Crystal & Symmetry & Method & Remark & Result \\
\hline
rhombohedral Pb$_{2}$SnTiO$_{6}$ & R3m & PBEsol+U & - & cell volume (hexagonal axes, 30 atoms) 394.5 Å³ \\
tetragonal Ga$_{4}$SiGeSe$_{2}$ & I-4 & r2SCAN+D3(BJ) & - & cell volume 369.7 Å³; number of formula units Z 2 \\
GaAlSe3 & Cmc21 & r2SCAN+D3(BJ) & - & cell volume (20 atoms) 455.8 Å³; volume per atom 22.79 Å³ \\
orthorhombic strontium arsenide & Fdd2 & optB88-vdW & - & cell volume 1470 Å³; number of formula units Z 8 \\
RbKLi2S2 & P4mm & DFT (r2SCAN) & - & cell volume 136.0 Å³; number of atoms in the cell 6 \\
willemite-II silicon nitride & - & LAK & - & cell volume (28 atoms) 268.8 Å³ \\
orthorhombic SnIn & Imma & MACE-MPA-0 (machine-learned potential) & - & cell volume 437.8 Å³; number of formula units Z 8 \\
CaPbF6 & R-3 & DFT-PBEsol & doubtful: two programs disagree under PBEsol & cell volume (hexagonal axes) 443.6 Å³; number of atoms in the cell 24 \\
antifluorite lithium telluride & - & DFT-PBEsol & - & cell volume (12 atoms) 268.0 Å³ \\
orthorhombic LaTcRh$_{2}$Si$_{2}$ & Cmmm & DFT (r2SCAN) & - & cell volume 201.7 Å³; number of formula units Z 2 \\
orthorhombic Ba$_{3}$SrZr$_{2}$S$_{4}$Te$_{4}$ & Amm2 & PET-OMat-S+D3(BJ) (machine-learned potential) & - & cell volume 852.3 Å³; number of formula units Z 2 \\
Li5Ba4B30 & P4/m & DFT-PBEsol & - & cell volume 386.1 Å³; number of atoms in the cell 39 \\
tetragonal CdHg$_{3}$Te$_{4}$ & P-4m2 & revTPSS & - & cell volume (8 atoms) 284.2 Å³ \\
monoclinic CoFePdNi & P2/m & DFT (r2SCAN) & doubtful: the cell isn't fully relaxed & cell volume (4 atoms) 49.22 Å³ \\
orthorhombic hafnia & Pbca & MACE-MPA-0 (machine-learned potential) & - & cell volume (Z = 8) 281.8 Å³; volume per atom 11.74 Å³ \\
triclinic MgGeSbAs & P1 & DFT (r2SCAN) & - & cell volume 449.2 Å³; number of atoms in the cell 16; volume per atom 28.08 Å³ \\